Simulation summary

Formula; Symmetry; Theory; Result
K2Hg7; P-3m1; r²SCAN; mean atomic volume 29.4 Å3/atom
Sc2Co3Pd; P63/mmc; r²SCAN; "local magnetic moment on Sc -0.38 μB; local magnetic moment on Co 1.65 μB; local magnetic moment on Pd 0.03 μB"
TiTcCoSn; F-43m; r²SCAN; "avg. Bader charge (Ti) 1.36 e; avg. Bader charge (Tc) -0.93 e; avg. Bader charge (Co) -0.58 e; avg. Bader charge (Sn) 0.14 e"
CuP4S3Br; Cmce; r2SCAN+rVV10; "a-axis hole effective mass 2.0 m0; effective hole mass parallel to b 4.3 m0; hole effective mass along the c axis 6.0 m0"